First-principles data

Ag$_3$Sn [P$\bar{6}$m2] / DFT (r2SCAN) / cell volume V: 78.12 Å³ / number of formula units Z: 1
TeO$_3$ [Pnna] / WC / cell volume (Z = 4): 208.2 Å³
RaLu2Se2Br4 [P21/m] / r2SCAN+rVV10 / cell volume V: 583.9 Å³ / number of formula units Z: 2
ZnGe$_2$P$_2$ [P$\bar{4}$] / r2SCAN+rVV10 / unit cell volume: 1218 Å³ / number of formula units Z: 12
Mn$_2$Fe$_3$Ge$_3$ [R$\bar{3}$m] / rVV10 (remark: doubtful) / volume of the unit cell (hexagonal axes): 287.3 Å³ / number of formula units Z: 3 / volume per atom: 11.97 Å³
Li$_3$ScAt$_6$ [C2/m] / r2SCAN+rVV10 / unit cell volume (Z = 2): 688.4 Å³ / volume per atom: 34.42 Å³
NbN [Fm-3m] / AM05 / conventional cell volume: 85.49 Å³ / number of formula units Z: 4
CsCaI3 [Cmcm] / DFT (r2SCAN) / volume of the unit cell (Z = 4): 896.0 Å³